Computed values

Formula & Space group & System & Functional & Remark & Result \\
\hline
Au$_5$As & P4/mmm & - & DFT (r2SCAN) & - & nearest-neighbour spacing d(As–As) 2.87 Å; nearest-neighbour spacing d(Au–Au) 2.87 Å \\
HgInAs & C2/m & using the HgInSb cell parameters & DFT (PBEsol) & - & mean distance to the closest neighbouring atom 2.828 Å; As-site bond length averaged over the 8 nearest neighbours 3.089 Å \\
LiYP4O12 & C2/c & - & DFT (r2SCAN) & - & average Bader charge of Li 0.91 e; average Bader charge of Y 2.41 e; average Bader charge of P 3.89 e; average Bader charge of O -1.57 e \\
Li$_3$CrH$_2$O$_2$ & Cmmm & - & DFT (r2SCAN) & - & formation enthalpy -1.47 eV atom⁻¹ \\
Fe$_2$Ni$_7$ & P$\bar{3}$1m & - & DFT (r2SCAN) & - & plasma frequency ω$_p$ 5.95 eV; Fermi-surface rms average of v$_F$ 4.37 ×10⁵ m/s; electrical resistivity times electron MFP 8.92 ×10⁻¹⁶ Ω m²; smallest principal plasma frequency 5.73 eV; max. plasma freq. 6.06 eV; resistivity × MFP along the best axis 8.35 ×10⁻¹⁶ Ω m² \\
PS & C2/c & - & HSE06+D3 & - & distance from phosphorus to the closest atom in its first coordination shell 2.094 Å; maximum distance from P to its first-shell neighbors 2.340 Å \\
Ca$_2$Ir$_4$InGe$_3$ & P$\bar{4}$m2 & - & PET-OMAD-S (machine-learned potential) & - & C44 34.97 GPa; Poisson's ratio ν$_H$ in the Hill approximation 0.374 \\
Tl$_2$NiMnO$_6$ & R3 & - & r²SCAN+U & the magnetic order is undecided & largest atomic magnetic moment 2.69 μ_B; saturation magnetization 0.10 T; E(lowest non-FM order) − E(FM) -6 meV per magnetic atom \\